First-principles data

formula  space group  method  computed smallest direct band-gap energy E$_{g}$,dir [eV]  bandgap calculated with spin–orbit coupling (SOC) [eV]
monoclinic C$_{12}$H$_{16}$B$_{2}$Mg  No. 14  DFT-HSE06  4.15  4.11
trigonal Cs$_{3}$PaU$_{2}$O$_{9}$  No. 164  DFT-r2SCAN  1.73  1.27